Sc8IrSn2 [C2/m] by r²SCAN -> average Bader charge of Sc 1.08 e, average Bader charge of Ir -3.63 e, average Bader charge of Sn -2.49 e
orthorhombic As1 Mn1 Na1 O4 [Pnma, No. 62] by r2SCAN+U -> average Bader charge of Na 0.88 e, average Bader charge of Mn 1.59 e, average Bader charge of As 2.78 e, average Bader charge of O -1.31 e
tetragonal As1 Ca1 Sc1 [P4/nmm, No. 129] by r²SCAN -> average Bader charge of Ca 1.35 e, average Bader charge of Sc 0.78 e, average Bader charge of As -2.13 e
tetragonal Ag1 Cu2 Sc2 [P4/mbm, No. 127] by r²SCAN -> average Bader charge of Sc 1.56 e, average Bader charge of Cu -1.14 e, average Bader charge of Ag -0.84 e
orthorhombic Fe5 Ho1 P3 [Pnma, No. 62] by r²SCAN -> average Bader charge of Ho 1.60 e, average Bader charge of Fe 0.41 e, average Bader charge of P -1.22 e
tetragonal Ga1 Pt5 Zr1 [P4/mmm, No. 123] by r²SCAN -> average Bader charge of Zr 1.97 e, average Bader charge of Pt -0.56 e, average Bader charge of Ga 0.84 e
monoclinic C6 N6 O3 [P2_1, No. 4] by r2SCAN+rVV10 -> average Bader charge of C 0.97 e, average Bader charge of O -0.48 e, average Bader charge of N -0.73 e
orthorhombic Ge2 Ni5 Sr1 [Immm, No. 71] by r²SCAN -> average Bader charge of Sr 1.32 e, average Bader charge of Ni -0.20 e, average Bader charge of Ge -0.17 e
monoclinic Ge1 Rb1 S3 Tl2 [C2/m, No. 12] by r2SCAN+rVV10 -> average Bader charge of Rb 0.81 e, average Bader charge of Tl 0.58 e, average Bader charge of Ge 1.06 e, average Bader charge of S -1.01 e
NaTl2AgF6 [R3] by r²SCAN -> average Bader charge of Na 0.91 e, average Bader charge of Tl 1.40 e, average Bader charge of Ag 0.77 e, average Bader charge of F -0.75 e
trigonal Al2 Au2 Ca1 Sr1 [P-3m1, No. 164] by r²SCAN -> average Bader charge of Sr 1.42 e, average Bader charge of Ca 1.38 e, average Bader charge of Au -2.37 e, average Bader charge of Al 0.97 e
rhombohedral Bi1 O3 Sc1 [R3m, No. 160] by r²SCAN -> average Bader charge of Bi 1.85 e, average Bader charge of Sc 2.10 e, average Bader charge of O -1.32 e
orthorhombic Ca3 Cu2 O5 [Immm, No. 71] by r²SCAN -> average Bader charge of Ca 1.56 e, average Bader charge of Cu 0.98 e, average Bader charge of O -1.33 e
monoclinic Au1 Cu1 I6 Rb2 [C2/m, No. 12] by r2SCAN+rVV10 -> average Bader charge of Rb 0.85 e, average Bader charge of Cu 0.42 e, average Bader charge of Au 0.12 e, average Bader charge of I -0.37 e
Zn2GeF6 [P-31m] by r²SCAN -> average Bader charge of Zn 1.51 e, average Bader charge of Ge 1.60 e, average Bader charge of F -0.77 e
tetragonal Co1 Ni3 Ti8 [P4/mmm, No. 123] by r²SCAN -> average Bader charge of Co -1.44 e, average Bader charge of Ni -1.42 e
orthorhombic F4 Mg1 Sr1 [Cmc2_1, No. 36] by r²SCAN -> average Bader charge of Sr 1.74 e, average Bader charge of Mg 1.79 e, average Bader charge of F -0.88 e
monoclinic Ca1 Cu1 Sc1 Te3 [C2/m, No. 12] by r2SCAN+rVV10 -> average Bader charge of Ca 1.46 e, average Bader charge of Cu 0.20 e, average Bader charge of Sc 1.68 e, average Bader charge of Te -1.12 e
GaZr6N4 [Cmcm] by r²SCAN -> average Bader charge of Ga -1.78 e, average Bader charge of Zr 1.60 e, average Bader charge of N -1.96 e
triclinic Fe1 Ga3 La4 O12 [P-1, No. 2] by r2SCAN+U -> average Bader charge of La 2.16 e, average Bader charge of Fe 1.91 e, average Bader charge of Ga 1.99 e, average Bader charge of O -1.38 e
monoclinic Ag1 Ba12 Pd5 [C2/m, No. 12] by r2SCAN+rVV10 -> average Bader charge of Ba 0.80 e, average Bader charge of Pd -1.65 e, average Bader charge of Ag -1.37 e
stannite Cu2CdGeSe4 [I-42m, No. 121] by r²SCAN -> average Bader charge of Cu 0.42 e, average Bader charge of Cd 0.81 e, average Bader charge of Ge 0.97 e, average Bader charge of Se -0.65 e
orthorhombic Cu1 La1 Mg2 S4 [Cmcm, No. 63] by r²SCAN -> average Bader charge of La 1.89 e, average Bader charge of Cu 0.45 e, average Bader charge of Mg 1.71 e, average Bader charge of S -1.44 e
tetragonal B2 Co2 Dy1 [I4/mmm, No. 139] by r²SCAN -> average Bader charge of Dy 1.67 e, average Bader charge of Co -0.21 e, average Bader charge of B -0.62 e